Computed values

Hf2ZrSb in Cmcm / r2SCAN / volume-normalized absorption cross section of a small nanosphere in water (400–700 nm): 16 μm²/μm³ / volume-normalized absorption cross section of a small nanosphere in water (700–1350 nm): 5.7 μm²/μm³
TlGd(CO₃)₂ in C2/c, monoclinic / r2SCAN / atomic volume: 13.8 A^3/atom
CdZn₄Se₅ in R3m, rhombohedral / r2SCAN (remark: signs depend on the cell's orientation) / r33 (electronic contribution): -3.15 pm/V / r22 (electronic contribution): 1.93 pm/V / r51 (electronic contribution): 1.28 pm/V / r13 (electronic contribution): 1.30 pm/V
W₂MoSe₆ in P6̄m2, hexagonal, substitutional Ni on the W site / r²SCAN+rVV10 with HSE06 band edges / unpaired-electron count n_unp at a net charge of +1: 1 / unpaired-electron count n_unp at a net charge of -1: 1 / unpaired-electron count n_unp at a net charge of -2: 0.00
La₂Br₅ in P2₁/m, monoclinic / HSE06 / largest absolute integrated magnetization in any La atomic sphere: 0.18 Bohr magnetons
Cs₃La₂Br₉ in R3̄c, rhombohedral / r²SCAN+rVV10 / heat of formation: -2.19 eV/atom
Bi₄Sb₂S₉ in C2/c, monoclinic, (111̄) slab, outermost layer a half layer of Bi₂S₂, subsurface S / r²SCAN+rVV10 / shift of the outer Bi atoms toward the vacuum, relative to the slab midplane: -0.20 Å / shift of the outer S atoms toward the vacuum, relative to the slab midplane: 0.01 Å
SrMgZnSi₂ in P4₂/mmc, tetragonal / PET-OMat-S (machine-learned potential) / atomic volume: 21.0 A^3/atom
LaCo₀.₇₅Ru₀.₂₅Si in P4/nmm, tetragonal, randomly substituted solid solution / r²SCAN+rVV10 / mean separation between nearest-neighbor cobalt and silicon atoms: 2.33 Å / mean separation between nearest-neighbor ruthenium and silicon atoms: 2.39 Å
LiMgVO4 in Cmcm / r2SCAN / volumetric mass density: 3.24 g/cm^3 / E_hull (compound itself excluded from the hull): -5 meV per atom / cohesive energy per atom: 5.50 eV/atom
Cs₃V₂Cl₉ in P6₃/mmc, hexagonal / r²SCAN+U+rVV10 and HSE06 / maximum polar-mode LO frequency ω_LO: 374 1/cm
Zr₃Cu₃C in Fd3̄m, cubic / r2SCAN / real part of the relative permittivity at 633 nm: -4.9 / imaginary permittivity ε″ at 633 nm: 20
SnReS₂Se₂ in C2/m, monoclinic / r²SCAN+rVV10 / average DOS within approximately ±0.2 eV of the Fermi level: 0.318 states/eV per atom / spin polarization ratio near the Fermi energy: 42.72 %
LaHfFe₁₀ in Pmmm, orthorhombic / r²SCAN with spin–orbit coupling / magnetocrystalline anisotropy K: 1.41 MJ/m³ / MCA energy: 0.15 meV per magnetic atom / magnetic anisotropy field H_K: 2.3 T / dimensionless magnetic hardness (κ): 0.85 / theoretical maximum energy product: 488 kJ/m³ / spin magnetization μ₀M: 1.57 T
Sr₂MgAsP in Cmc2₁, orthorhombic / r²SCAN+rVV10 / distance to the convex hull: 0.0 meV per atom / cohesive energy per atom: 3.73 eV/atom / volumetric mass density: 3.68 g/cm^3
Nb₂AlC contact to InP (100) / r2SCAN / energy per unit interface area: 0.16 J m-2